According to rVV10, SiF4 (I-43m) (external pressure of 6 GPa) has a lowest ω_opt(Γ) (< 0 if imaginary) of 204.4 cm⁻¹.
At the DFT-r2SCAN level, La3Pd2Au (R-3c) shows a La 5d contribution to N(E_F) in states per eV per La atom of 1.14, a La 4f contribution to N(E_F) in states per eV per La atom of 0.14, a Pd 4d contribution to N(E_F) in states per eV per Pd atom of 0.095 and an Au 5d contribution to N(E_F) in states per eV per Au atom of 0.063.
At the r2SCAN+U and HSE06 level, Bi2NiAlO6 (R3) shows an ion-clamped dielectric constant of 7.45, an ionic part of the relative permittivity of 23.3, a refractive index of 2.73, a birefringence of 0.384, a below-gap reflectance of 0.215 and an α_el of 19.2 Å³ per formula unit.
According to DFT-PBEsol, the (100) facet of CaAg2Zn2 (I4/mmm) (8.3 Å thick layer) (remark: doubtful) has a density of electronic states g(E) within roughly 0.2 eV on either side of the Fermi level of 0.480 states/eV per atom.
According to DFT-HSE06, α-Mn2SiO4 has a largest sphere-integrated Mn moment magnitude of 4.27 μB. Experiment gives it an ordered moment of 5 μB (orthorhombic, for Mn, 4.2 K).
At the DFT (LDA) level, zinc-blende AlAs (F-43m) (+0.75% biaxial strain in the (110) plane) shows a strain energy per atom of 1.177 meV per atom and a half-trace of the in-plane stress tensor (compression negative) of 1.142 GPa.
At the r2SCAN+rVV10 level, KGaSe3 (P1) shows an E above hull of 34 meV per atom, an E_coh per atom of 3.28 eV per atom and a mass density of 3.96 g/cm³.
At the DFT-r2SCAN level, Mg5Pd6Cu (Immm) shows a plasma frequency ω_p of 6.26 eV, a √⟨v_F²⟩ of 8.47 ×10⁵ m/s, a ρ_0λ product of 11.1 ×10⁻¹⁶ Ω m², a smallest intraband plasma frequency of 4.87 eV, a largest principal plasma frequency of 6.94 eV and a ρ_0λ along the best axis of 9.13 ×10⁻¹⁶ Ω m².
According to vdW-DF3-opt2, chalcopyrite ZnSnP2 (I-42d) has an elastic stiffness coefficient c33 of 104 GPa, an elastic stiffness coefficient c44 of 51.5 GPa and an elastic stiffness coefficient c66 of 51.4 GPa.
According to DFT-r2SCAN, Zn2SnSiP4 (I-4) has a θ_D from the mean sound velocity of 424.6 K.
At the DFT-r2SCAN level, Ba2CeThO6 (P2_1/c) shows an E above hull of 8 meV per atom, an E_coh per atom of 6.63 eV per atom, a mass density of 6.96 g/cm³ and a ΔE_f with SOC of -3.527 eV per atom.
At the r2SCAN+rVV10 level, AgTeF5 (Pnma) shows a nearest-neighbour bond length d(Te–F) of 1.92 Å and a nearest-neighbour bond length d(Ag–F) of 2.49 Å.